DFT results

Formula  Symmetry  Method  Theoretical Eg (freestanding monolayer) [eV]
NbO2Cl  No. 11  r²SCAN+rVV10  3.03
TlOCl  No. 59  rev-vdW-DF2  1.00
Al(OH)2F  No. 2  rev-vdW-DF2  5.32
bismuth telluride BiTe2  No. 12  r²SCAN+rVV10  0.92